Simulation summary

When La3Ir2Cu2Ge4 (Immm, #71) is calculated with r2SCAN, the average Bader volume of La is 21.9 Å³, the average Bader volume of Ir is 20.6 Å³, the average Bader volume of Cu is 18.3 Å³ and the average Bader volume of Ge is 19.9 Å³. When KNaSi2O5 (P2_1/c, #14) is calculated with r2SCAN, the average Bader volume of K is 19.9 Å³, the average Bader volume of Na is 8.3 Å³, the average Bader volume of Si is 2.8 Å³ and the average Bader volume of O is 17.6 Å³. When Cs2HgSiTe4 (I-42m, #121) is calculated with r2SCAN+rVV10, the average Bader volume of Cs is 35.6 Å³, the average Bader volume of Hg is 29.2 Å³, the average Bader volume of Si is 16.7 Å³ and the average Bader volume of Te is 45.7 Å³. We ran r2SCAN on Y6Ir2In (Immm) and found that its average Bader volume of Y is 20.8 Å³, its average Bader volume of Ir is 34.0 Å³ and its average Bader volume of In is 44.3 Å³. When CsNa2Cl3·2H2O (C2/c) is calculated with r2SCAN, the average Bader volume of Cs is 37.0 Å³, the average Bader volume of Na is 9.0 Å³, the average Bader volume of O is 19.9 Å³, the average Bader volume of H is 2.2 Å³ and the average Bader volume of Cl is 35.2 Å³. When Sr3In4Ga2 (C2/m, #12) is calculated with r2SCAN, the average Bader volume of Sr is 21.4 Å³, the average Bader volume of In is 34.8 Å³ and the average Bader volume of Ga is 27.8 Å³. We ran r2SCAN+rVV10 on Cs2ZrBr5Cl (I4mm, #107) and found that its average Bader volume of Cs is 37.2 Å³, its average Bader volume of Zr is 12.4 Å³, its average Bader volume of Br is 37.5 Å³ and its average Bader volume of Cl is 33.2 Å³. We ran r2SCAN on Rb2CrH5 (P4/mmm, #123) and found that its average Bader volume of Rb is 27.7 Å³, its average Bader volume of Cr is 11.4 Å³ and its average Bader volume of H is 12.3 Å³. We ran r2SCAN on HfZrRhZn (P4mm, #99) and found that its average Bader volume of Hf is 14.5 Å³, its average Bader volume of Zr is 15.2 Å³, its average Bader volume of Rh is 22.3 Å³ and its average Bader volume of Zn is 19.0 Å³. We ran r2SCAN on La5IrGe2 (Pnma, #62) and found that its average Bader volume of La is 25.6 Å³, its average Bader volume of Ir is 34.2 Å³ and its average Bader volume of Ge is 36.0 Å³. When BaPdGe3 (Cmcm, #63) is calculated with r2SCAN, the average Bader volume of Ba is 24.9 Å³, the average Bader volume of Pd is 21.7 Å³ and the average Bader volume of Ge is 20.8 Å³. We ran r2SCAN+U+rVV10 on PaVI6 (P-31m, #162) and found that its average Bader volume of Pa is 22.2 Å³, its average Bader volume of V is 13.2 Å³ and its average Bader volume of I is 48.1 Å³.